Zr3Pd2Zn7 in R-3m
functional: DFT (r2SCAN)
convex hull distance ΔE_hull: 45 meV/atom
atomisation energy per atom: 3.38 eV/atom
DOS at E_F: 0.54 per eV per atom
Sommerfeld constant without mass enhancement: 15.4 mJ/(mol K²)
crystal density: 8.07 g/cm³

PdInTiTe3 in P21/m, #11
functional: r2SCAN+rVV10
convex hull distance ΔE_hull: 104 meV/atom
atomisation energy per atom: 3.81 eV/atom
DOS at E_F: 0.41 per eV per atom
Sommerfeld constant without mass enhancement: 5.76 mJ/(mol K²)
crystal density: 7.04 g/cm³
ΔE_f with SOC: -0.549 eV/atom

Mo3S4 in P-1
functional: DFT (r2SCAN)
convex hull distance ΔE_hull: 74 meV/atom
atomisation energy per atom: 4.86 eV/atom
DOS at E_F: 0.27 per eV per atom
Sommerfeld constant without mass enhancement: 4.41 mJ/(mol K²)
crystal density: 6.07 g/cm³
observed: Mo6S8 (Chevrel, R-3): Sommerfeld coefficient 28 mJ/(mol K²) (heat capacity); Mo6S8 (R-3): density 5.2 g/cm³ (X-ray density from lattice parameters)

La2ScZn in Imm2, #44
functional: DFT (r2SCAN)
convex hull distance ΔE_hull: 56 meV/atom
atomisation energy per atom: 3.49 eV/atom
DOS at E_F: 1.05 per eV per atom
Sommerfeld constant without mass enhancement: 9.92 mJ/(mol K²)
crystal density: 5.69 g/cm³